Computed values

NV⁻ in 3C-SiC at (+0.5, +0.5, 0)% strain, 2.4% ¹³C and 4.7% ²⁹Si
functional: VASP (PBE) and PyCCE
contact hyperfine parameter a for ¹³C on site C1: 39.8 MHz
nuclear-spin quantum memories per color center: 0.700
T2*: 1.74 µs
T2: 1.19 ms

NV defect (q = −1) in (−1, −1, 0)%-strained diamond with a single Si in a side position (0.56% of C as C-13, 10% of Si as Si-29)
functional: r2SCAN with core polarisation
contact hyperfine parameter a for ¹³C on site C1: 157 MHz